Calculations on La6SnP2Te3 (C2/m) with r2SCAN+rVV10 yield a mean Bader basin volume V_Bader of La of 24.0 Å3, a mean Bader basin volume V_Bader of Sn of 42.2 Å3, a mean Bader basin volume V_Bader of P of 34.4 Å3 and a mean Bader basin volume V_Bader of Te of 42.9 Å3.